DFT results

r2SCAN+SOC gives electrons in AuAsS (Pca21) (remark: The undoped crystal's own electrons and holes change the coefficient by 10 μV/K or more up to 10¹⁸ per cm³ at 600 K and up to 10¹⁹ at 900 K, and the second set's often at heavier doping and lower temperature too. Those values hang on the gap, and on giving electrons and holes the same relaxation time. r2SCAN usually makes a gap too narrow. HSE06 gives these bands a gap of 0.84 eV) a (S²σ/τ)_max at T = 300 K subject to abs(S) ≥ 100 μV/K of 5.3 ×10¹⁰ W/(m K² s) and a (S²σ/τ)_max at T = 600 K subject to abs(S) ≥ 100 μV/K of 20 ×10¹⁰ W/(m K² s).
HSE06+SOC gives CB electrons in hafnium diselenide (HfSe₂) (R3̄m) a maximum power factor divided by relaxation time at 300 K of 16 ×10¹⁰ W/(m K² s), a maximum power factor divided by relaxation time at 600 K of 43 ×10¹⁰ W/(m K² s) and a maximum power factor divided by relaxation time at 900 K of 78 ×10¹⁰ W/(m K² s).
HSE06+SOC gives electrons in AlSiSe (R-3m) a maximum power factor divided by relaxation time at 300 K of 12 ×10¹⁰ W/(m K² s), a maximum power factor divided by relaxation time at 600 K of 31 ×10¹⁰ W/(m K² s) and a maximum power factor divided by relaxation time at 900 K of 52 ×10¹⁰ W/(m K² s).
HSE06+SOC predicts that mobile holes (h⁺) in zinc orthoborate (Zn₃(BO₃)₂) (P1̄) has a maximum power factor divided by relaxation time at 300 K of 9.2 ×10¹⁰ W/(m K² s), a maximum power factor divided by relaxation time at 600 K of 12 ×10¹⁰ W/(m K² s) and a maximum power factor divided by relaxation time at 900 K of 13 ×10¹⁰ W/(m K² s).